Calculated properties

According to PET-OMAD-S (machine-learned potential), Pb2SnO4 (space group I4/mmm) has a unit-cell volume (14 atoms) of 210.9 Å³ and a volume per atom of 15.07 Å³.
According to rigid-ion Morse (force field), stannic oxide (space group P6_422, #181) has a unit-cell volume of 216.3 Å³ and a number of formula units Z of 3.
According to DFT-PBE, ordered GeSe0.25S0.75 (space group R3m, #160) has a unit-cell volume (hexagonal axes, 24 atoms) of 520.9 Å³.
According to DFT-r2SCAN, Sc3LuN (space group Pm-3m, #221) has a unit-cell volume of 98.59 Å³ and a number of atoms in the cell of 5.
According to r2SCAN+D4, CeRhIn5 (space group P4/mmm, #123) has a unit-cell volume of 163.5 Å³, a number of formula units Z of 1 and a volume per atom of 23.36 Å³.
At the DFT (LDA) level, ZnGeS2 (space group P4mm, #99) shows a unit-cell volume of 77.63 Å³ and a number of formula units Z of 1.
According to PET-MAD-S 1.6 (machine-learned potential), TaVO5 (space group Pm, #6) has a unit-cell volume (7 atoms) of 87.60 Å³.
At the r2SCAN+rVV10 level, InAlSe2 (space group I4/mcm, #140) shows a unit-cell volume of 405.4 Å³ and a number of formula units Z of 4.
According to DFT (LDA), sodium cyanamide (space group C2/m, #12) has a unit-cell volume (Z = 2) of 120.3 Å³.
According to WC, CdPtSn (space group F-43m, #216) has a unit-cell volume of 260.3 Å³ and a number of formula units Z of 4.
At the DFT-r2SCAN level, Ag2IrGa (space group Fm-3m) shows a unit-cell volume of 253.0 Å³, a number of formula units Z of 4 and a volume per atom of 15.81 Å³.
At the r2SCAN+rVV10 level, ordered Hg0.5Zn0.5Te0.75Se0.25 (space group C2, #5) shows a unit-cell volume of 474.6 Å³ and a number of atoms in the cell of 16.
According to DFT-PBEsol, WMo3Ni2Pt2 (space group Pmm2) has a unit-cell volume of 111.8 Å³ and a number of atoms in the cell of 8.
At the DFT-r2SCAN level, ReOsAl3Si (space group Amm2) shows a unit-cell volume (Z = 2) of 163.1 Å³.
At the DFT-PBEsol level, CsSrF3 (space group R-3c) shows a unit-cell volume (hexagonal axes, Z = 6) of 630.3 Å³.
According to DFT-PBEsol, CrB3 (space group R-3m, #166) has a unit-cell volume (hexagonal axes) of 175.4 Å³ and a number of formula units Z of 6.
According to DFT-r2SCAN, trigonal Cr5S6 has a unit-cell volume (22 atoms) of 365.6 Å³ and a volume per atom of 16.62 Å³.
At the DFT-r2SCAN level, In4SnSe2S6 (space group Cm, #8) shows a unit-cell volume (Z = 2) of 631.0 Å³.
According to DFT-HSE06, RbK2Cu3P2 (space group R-3m, #166) has a unit-cell volume (hexagonal axes, Z = 3) of 586.8 Å³ and a volume per atom of 24.45 Å³.
At the DFT-r2SCAN level, V12GaSi3 (space group Pmmm, #47) shows a unit-cell volume of 207.2 Å³, a number of formula units Z of 1 and a volume per atom of 12.95 Å³.
At the PET-OMat-S (machine-learned potential) level, LaYSc2O6 (space group P4/mmm, #123) shows a unit-cell volume (10 atoms) of 132.6 Å³ and a volume per atom of 13.26 Å³.
At the DFT-r2SCAN level, CuGaSTe (space group Cc, #9) shows a unit-cell volume (Z = 4) of 361.8 Å³.
At the r2SCANh level, TlBrO3 (space group R3m, #160) shows a unit-cell volume (hexagonal axes) of 266.2 Å³ and a number of atoms in the cell of 15.
At the DFT-r2SCAN level, Ti3Ag2Al4 (space group Cmmm, #65) shows a unit-cell volume (Z = 4) of 583.6 Å³ and a volume per atom of 16.21 Å³.
At the DFT-r2SCAN level, Nb4WTe4 (space group I4/m) shows a unit-cell volume of 429.1 Å³ and a number of atoms in the cell of 18.
According to DFT-HSE06, BaPbTi3O8 (space group Cm, #8) has a unit-cell volume of 373.8 Å³ and a number of atoms in the cell of 26.
According to BEEF-vdW, ZrPd3Au2 (space group Cmmm) has a unit-cell volume (Z = 2) of 207.9 Å³.
According to DFT-r2SCAN, Al2Ga4P5As (space group P1, #1) has a unit-cell volume (12 atoms) of 248.9 Å³.
At the DFT-PBEsol level, SnCd5SeTe5 (space group Cm) shows a unit-cell volume of 643.9 Å³, a number of formula units Z of 2 and a volume per atom of 26.83 Å³.
At the DFT-PBEsol level, SrRhCoP2 (space group I-4m2, #119) shows a unit-cell volume of 168.9 Å³ and a number of atoms in the cell of 10.
At the MACE-MPA-0 (machine-learned potential) level, FeMnCo2Pd8 (space group P-31m, #162) shows a unit-cell volume (12 atoms) of 174.4 Å³.
According to DFT-r2SCAN, lutetium scandium oxide (space group P3m1, #156) has a unit-cell volume of 59.50 Å³ and a number of atoms in the cell of 5.